Computed values

compound	space group	case	theory	remark	result
GaSnTe	R-3m	-	r2SCAN+rVV10	metallic, and in good metals electrons carry most of the heat	Pugh's ratio B/G 1.78; longitudinal wave speed c_L 3.02 km/s; shear sound velocity 1.71 km/s; average sound velocity 1.90 km/s; T_Debye 178 K; minimum lattice thermal conductivity κ_min 0.35 W m-1 K-1
Li5NI2	Immm	-	r²SCAN	-	conduction-band effective mass along c 0.43 m_e; electron effective mass along [100] 0.44 m_e; electron effective mass along b 0.45 m_e
La7Gd9Si8O40	P1	-	r²SCAN	the magnetic order is undecided	magnetization M 0.11 Bohr magnetons per atom
I-42d CuInTe2(110) on C2/c SrAl4O7(001)	-	-	r2SCAN+rVV10 with HSE06 band edges	-	valence-band offset (film minus the substrate) 2.95 eV; conduction-band offset (film minus the substrate) -1.81 eV
ZnSnAsP	I212121	electrons	r2SCAN+SOC	The undoped crystal's own electrons and holes change the coefficient by 10 μV/K or more up to 10¹⁸ per cm³ at 900 K, and the second set's often at heavier doping and lower temperature too. Those values hang on the gap, and on giving electrons and holes the same relaxation time. r2SCAN usually makes a gap too narrow. HSE06 gives these bands a gap of 1.13 eV	thermopower S with 1e+18 carriers/cm³ at room temperature -154 μV K⁻¹; thermopower S with 1e+19 carriers/cm³ at room temperature -50 μV K⁻¹; thermopower S with 1e+20 carriers/cm³ at room temperature -77 μV K⁻¹
MnPtGeO6	P-31c	-	r2SCAN+U	-	volumetric mass density 7.97 g/cm3
K2NpF8	I4/mmm	-	r2SCAN shifted to the HSE06 gap	-	n_o(589 nm) 1.53; RI at 589 nm (along c) 1.55
TiVS2	Pmma	-	r²SCAN	-	average Bader charge of Ti 1.47 e; average Bader charge of V 1.28 e; average Bader charge of S -1.38 e
LaYZn2As2O2	P4mm	Vac(O)	HSE	further charges may be stable	ε(+1/+2) − E_v 0.48 eV; E_c − ε(+1/+2) 1.09 eV; ε(0/+1) − E_v 1.28 eV; E_c − ε(0/+1) 0.30 eV
Li2Pb3PuS6	C2/m	-	HSE	-	calculated bandgap energy 1.20 eV
Sr4InP	P4/mmm	-	r²SCAN	-	L* 62; CIE 1976 a* coordinate 0.00; b* coordinate in CIELAB colour space -4; C* 4
SrAgSb	P63/mmc	-	r2SCAN+rVV10	-	shear modulus G 32.2 GPa; tensile modulus 79.4 GPa; ν 0.23; volumetric mass density 6.27 g/cm3; bulk modulus (K) 45.4 GPa; A^U 0.50